Computed values

Calculations on Ba2OsBiO6 (R-3) with AM05 (remark: not the ground state) yield a total magnetic moment per formula unit of 3.0 μB.
With DFT (r2SCAN), we obtain for TaNb (Cmmm) a total spin moment per formula unit of 0.00 μB.
With r2SCAN+rVV10, we obtain for Na2MgSiS4 (I-4) a total moment μ_tot of 0.00 μB per formula unit.
With DFT (PBEsol), we obtain for Cs2CuCl4 (Pnma) (remark: in its own antiferromagnetic order) a magnetic moment of 0.00 μB/formula unit.
With r2SCAN+rVV10, we obtain for LiLaO2 (P3m1) a magnetic moment per formula unit of 0.00 μB.
With hybrid DFT (HSE06), we obtain for NdScO3 (Pnma) (remark: other calculations of this phase find no net moment) a total magnetic moment of 3.0 μB/formula unit.
With DFT (r2SCAN), we obtain for Mg3MoO6 (R3) a magnetic moment per formula unit of 0.00 μB.
Calculations on Ho4Ir7Ge6 (Im-3m) with DFT (r2SCAN) (remark: 4f moments left out) yield a total magnetic moment per formula unit of 0.00 μB.
With hybrid DFT (HSE06), we obtain for Pb2TeS (R-3m) a total magnetic moment of 0.00 μB/formula unit.
With DFT (r2SCAN), we obtain for Cr2CoIr9 (P4/mmm) a net magnetic moment of 0.19 μB per formula unit.
With DFT (LDA), we obtain for VCo2Al (Fm-3m) a total magnetic moment of 1.96 μB per formula unit.
With OFR2, we obtain for B2 FeCo (Pm-3m) a magnetic moment of 4.6 μB per formula unit.